DFT results

When MgZn2As2 (P-3m1) is calculated with HSE06, the highest zone-centre vibrational wavenumber from HSE06, excluding the LO shift is 240 1/cm, the maximum IR mode intensity calculated with HSE06 is 971 km/mol per formula unit, the HSE06 total integrated infrared absorption intensity per unit volume is 26.17 km/mol per Å³, the fraction of the total IR intensity in the strongest line (HSE06) is 39 % and the position of the strongest IR peak (HSE06) is 180 1/cm.